Compound, Symmetry, System, Functional, MLIP harmonic CV(298 K) [J/(mol K)]
LiSn₃, "Pm3̄m, #221", -, "a learned potential, harmonic, at constant volume, on a structure that the potential relaxed and DFT didn't", 97.2
Cd(IO₃)₂, "P2₁, #4", -, "a learned potential, harmonic, at constant volume, on a structure that the potential relaxed and DFT didn't", 173.7
Cs₃CuTiS₄, "P2/c, #13", -, "a learned potential, harmonic, at constant volume, on a structure that the potential relaxed and DFT didn't", 208.8
Ta₆Sn₂B, "P6̄2m, #189", element: Sn, "a learned potential, harmonic, at constant volume, on a structure that the potential relaxed and DFT didn't", 207.0
Zr₆MoSb₂, "P6̄2m, #189", -, "a learned potential, harmonic, at constant volume, on a structure that the potential relaxed and DFT didn't", 215.1
CsRbV2F6, Fm-3m, element: V, "a learned potential, harmonic, at constant volume, on a structure that the potential relaxed and DFT didn't", 221
Ti₃N₄, "C2/m, #12", -, "a learned potential, harmonic, at constant volume, on a structure that the potential relaxed and DFT didn't", 122.5
RbKZrO3, C2/m, -, "a learned potential, harmonic, at constant volume, on a structure that the potential relaxed and DFT didn't", 126.0